rVV10 predicts that RuNbS4 (P-6m2, no. 187) has a unit cell volume of 114.6 Å³, a number of atoms in the cell of 6 and a volume per atom of 19.10 Å³.

N12 predicts that La2Pd (R-3m, no. 166) has a unit-cell volume (hexagonal axes, Z = 3) of 281.3 Å³.

PET-OMat-S (machine-learned potential) gives Cs2SnGeBr4Cl2 (Pmmm, no. 47) a volume of the unit cell of 367.2 Å³, a number of atoms in the cell of 10 and a volume per atom of 36.72 Å³.

rev-vdW-DF2 predicts that PbZrO3 (P4mm, no. 99) has a unit cell volume (5 atoms) of 73.32 Å³.

LDA predicts that Cu2CdGeS3Se (Cm) has a unit cell volume of 314.4 Å³ and a number of atoms in the cell of 16.

PET-OMat-S (machine-learned potential) predicts that 10H-SiC (P3m1, no. 156) has a cell volume of 209.8 Å³ and a number of formula units Z of 10.

r²SCAN+rVV10 gives Ti2MoAs5 (C2/m, no. 12) a unit cell volume of 1625 Å³ and a number of formula units Z of 12.

GGA-PBEsol predicts that CaPd5 (P6/mmm, no. 191) has a volume of the unit cell (6 atoms) of 104.8 Å³ and a volume per atom of 17.47 Å³.

SCAN+rVV10 gives CrSeS (P3m1, no. 156) a volume of the unit cell of 56.57 Å³ and a number of formula units Z of 1.

OFR2 predicts that Ti2V2Ru (I4/mmm, no. 139) has a cell volume V (Z = 2) of 142.5 Å³.

GGA-PBEsol predicts that TiPd2 (I4/mmm) has a unit cell volume of 89.60 Å³, a number of formula units Z of 2 and a volume per atom of 14.93 Å³.

revTPSS predicts that tolbachite (CuCl2) (C2/m) (remark: it relaxed far from the starting structure) has a unit cell volume of 170.1 Å³, a number of formula units Z of 2 and a volume per atom of 28.35 Å³.

r²SCAN gives TiCoAl5 (P4/mmm) a unit cell volume (Z = 1) of 105.4 Å³.

r²SCAN+rVV10 predicts that NiTa2Se2S3 (Cmcm, no. 63) has a cell volume (32 atoms) of 663.0 Å³.

GGA-PBEsol predicts that Zn2Pb (Fm-3m) has a cell volume V of 277.0 Å³ and a number of atoms in the cell of 12.

r²SCAN+rVV10 gives C4H4BrKN2O3 (P2_1/c, no. 14) a volume of the conventional unit cell (60 atoms) of 738.0 Å³.

GGA-PBEsol gives Nb2VAu (Ama2, no. 40) a conventional cell volume (Z = 4) of 260.6 Å³.

r²SCAN gives Ti4Mo3 (Cm, no. 8) a unit cell volume (14 atoms) of 226.2 Å³.

r²SCAN gives Ag2Sc2ZrO6 (C2/m, no. 12) a unit cell volume of 335.5 Å³ and a number of formula units Z of 2.

GGA-PBE predicts that TaZr2NbSi4 (Pmmm, no. 47) has a volume of the conventional unit cell of 136.0 Å³, a number of formula units Z of 1 and a volume per atom of 17.01 Å³.

PBEsol+U predicts that NiPdAg2O4 (P2/m) has a cell volume of 97.81 Å³, a number of formula units Z of 1 and a volume per atom of 12.23 Å³.

r²SCAN predicts that HfTe3O8 (Ia-3) has a unit-cell volume of 1465 Å³, a number of formula units Z of 8 and a volume per atom of 15.26 Å³.

TM predicts that WMoIrAl (Pmmm, no. 47) has a volume of the unit cell of 59.05 Å³, a number of formula units Z of 1 and a volume per atom of 14.76 Å³.

r²SCAN predicts that SrAgIn2 (R-3m, no. 166) has a unit cell volume (hexagonal axes, Z = 3) of 343.6 Å³ and a volume per atom of 28.63 Å³.

PET-OMat-S (machine-learned potential) gives Hf3TiRh4As4 (Pm) a cell volume (12 atoms) of 193.8 Å³ and a volume per atom of 16.15 Å³.

GGA-PBEsol predicts that In2GaP3 (C2/m, no. 12) has a unit cell volume of 228.8 Å³, a number of atoms in the cell of 12 and a volume per atom of 19.06 Å³.

HSE06 predicts that CaYPS (R3m, no. 160) has a conventional cell volume (hexagonal axes, 12 atoms) of 279.2 Å³.

r²SCAN gives CrN2 (P6_3/mmc, no. 194) a cell volume (6 atoms) of 46.68 Å³.

PBE+U+D3(BJ) gives HfTi3O8 (Immm, no. 71) a unit-cell volume of 266.1 Å³, a number of formula units Z of 2 and a volume per atom of 11.09 Å³.

r²SCANh gives BiIn2FeO6 (R3) (remark: not the ground state) a cell volume (hexagonal axes, 30 atoms) of 384.4 Å³ and a volume per atom of 12.81 Å³.

LDA predicts that ZrMo2O8 (P-3m1, no. 164) has a conventional cell volume of 168.8 Å³, a number of formula units Z of 1 and a volume per atom of 15.34 Å³.

r²SCAN gives AuCuIn2 (P-6m2, no. 187) a volume of the unit cell (Z = 1) of 78.35 Å³ and a volume per atom of 19.59 Å³.